Simulation summary

Compound  Symmetry  Case  Method  Workfunction [eV]
C15 LuFe2  -  (100)-oriented surface, terminated by Lu over 2 Fe  r2SCAN meta-GGA  3.05
Co8Pt3  C2/m  (113) surface, ending in Co8Pt3 over Co8Pt3  r2SCAN meta-GGA  5.07
CaRu2GeP  I4mm  (001)-oriented surface, terminated by Ca over Ge  r2SCAN meta-GGA  2.45
Sc-Ni-Ga compound ScNiGa2  Cmcm  (170)-oriented surface, no spin  r2SCAN meta-GGA  3.66